Computed values

Q: What does r²SCAN give for Ti3CSe (#63)?
A: The imaginary part of the interband dielectric function at 0.5 eV is 72, the imaginary part of the interband dielectric function at 0.75 eV is 65, the imaginary part of the interband dielectric function at 1 eV is 47, the imaginary part of the interband dielectric function at 1.25 eV is 32, the imaginary part of the interband dielectric function at 1.5 eV is 25 and the imaginary part of the interband dielectric function at 2 eV is 18.

Task: estimate the r²SCAN result for Ni5CeB2 (#71).
Answer: imaginary part of the interband dielectric function at 3 eV 14 and imaginary part of the interband dielectric function at 5 eV 5.9

Task: estimate the r²SCAN result for ordered Ba0.5Sr0.5NiAs2 (#38).
Answer: imaginary part of the interband dielectric function at 0.5 eV 49, imaginary part of the interband dielectric function at 0.75 eV 35, imaginary part of the interband dielectric function at 1 eV 23, imaginary part of the interband dielectric function at 1.25 eV 18, imaginary part of the interband dielectric function at 1.5 eV 16 and imaginary part of the interband dielectric function at 2 eV 13

Task: estimate the r²SCAN result for Sn2Ti6S (#189).
Answer: imaginary part of the interband dielectric function at 3 eV 15 and imaginary part of the interband dielectric function at 5 eV 10